zinc chromium rhodium oxide (ZnCrRhO4) (space group Imma) was studied in r2SCAN+U, where its energy above hull equals 0.0 meV/atom and its density equals 6.33 g/cm³.
FeCr2O10N (space group C2/m) was studied in r2SCAN+U+rVV10, where its energy above hull equals 65 meV/atom and its density equals 3.19 g/cm³.
SnCs2I5Br (space group I4mm) was studied in r2SCAN+rVV10, where its energy above hull equals 6 meV/atom, its cohesive energy equals 2.67 eV/atom, its density equals 4.80 g/cm³ and its formation energy with spin-orbit coupling equals -1.132 eV/atom.
Within r2SCAN+rVV10, C8H10N2OS (space group P-1) is found to have an energy above hull of 181 meV/atom, a cohesive energy of 4.72 eV/atom and a density of 1.44 g/cm³.
Within r2SCAN+rVV10, NaYSn2Cl8 (space group P2/m) is found to have an energy above hull of 47 meV/atom, a cohesive energy of 3.73 eV/atom, a density of 3.06 g/cm³ and a formation energy with spin-orbit coupling of -1.820 eV/atom.
Within r2SCAN, PdLi2P4O12 (space group P-1) is found to have an energy above hull of 0.0 meV/atom, a cohesive energy of 5.07 eV/atom and a density of 3.12 g/cm³.
Within r2SCAN+rVV10, thallium cerium bismuth selenide (Tl4CeBi3Se8) (space group R-3m) is found to have an energy above hull of 2 meV/atom, a cohesive energy of 3.46 eV/atom, a density of 7.70 g/cm³ and a formation energy with spin-orbit coupling of -0.685 eV/atom.
Within r2SCAN, Sr2GaTiS5 (space group Cmc21) is found to have an energy above hull of 42 meV/atom, a cohesive energy of 4.65 eV/atom and a density of 3.74 g/cm³.
Within r2SCAN, Ba2Cm(BO3)2Cl (space group P21/m) is found to have an energy above hull of 0.0 meV/atom, a cohesive energy of 6.33 eV/atom, a density of 5.60 g/cm³, a net moment of 0.00 μB per formula unit and a formation energy with spin-orbit coupling of -3.103 eV/atom.
Within r2SCAN+rVV10, rubidium lithium bismuth chloride (Rb2LiBiCl6) (space group Fm-3m) is found to have an energy above hull of 23 meV/atom, a cohesive energy of 3.25 eV/atom, a density of 3.56 g/cm³ and a formation energy with spin-orbit coupling of -1.831 eV/atom.
scandium indium oxide (ScInO3) (space group R-3) was studied in r2SCAN, where its energy above hull equals 37 meV/atom, its cohesive energy equals 5.81 eV/atom and its density equals 5.65 g/cm³.
Within r2SCAN+rVV10, C16H21ClNRu (space group P-1) is found to have an energy above hull of 134 meV/atom, a cohesive energy of 4.74 eV/atom and a density of 1.68 g/cm³.
Within r2SCAN, AgBiF5 (space group C2/c) is found to have an energy above hull of 58 meV/atom, a cohesive energy of 3.37 eV/atom, a density of 5.54 g/cm³ and a formation energy with spin-orbit coupling of -1.920 eV/atom.
Within r2SCAN, copper molybdenum oxide (CuMoO4) (space group P-1) is found to have an energy above hull of 28 meV/atom, a cohesive energy of 5.10 eV/atom and a density of 5.14 g/cm³.
PtOCl3 (space group P2/c) was studied in r2SCAN+rVV10, where its energy above hull equals 117 meV/atom, its cohesive energy equals 3.05 eV/atom, its density equals 4.47 g/cm³ and its formation energy with spin-orbit coupling equals -0.481 eV/atom.
AgZnIrF6 (space group P-31c) was studied in r2SCAN, where its energy above hull equals 48 meV/atom, its cohesive energy equals 3.65 eV/atom, its density equals 6.19 g/cm³ and its formation energy with spin-orbit coupling equals -1.805 eV/atom.